LuCo2Ge2 in Fmmm, orthorhombic
functional: HISS
volume of the conventional unit cell: 296.3 Å³
number of atoms in the cell: 20

PtB in P-3m1, trigonal
functional: r2SCAN meta-GGA
unit cell volume (4 atoms): 46.56 Å³
volume per atom: 11.64 Å³

LiNbO3-type ZnTiO3 in R3c, rhombohedral
functional: MACE-MPA-0+D3(BJ) (machine-learned potential)
unit cell volume (hexagonal axes): 313.0 Å³
number of atoms in the cell: 30

Ti4Bi2SbAs5 in Pm, monoclinic
functional: DFT-LDA
cell volume V: 220.2 Å³
number of formula units Z: 1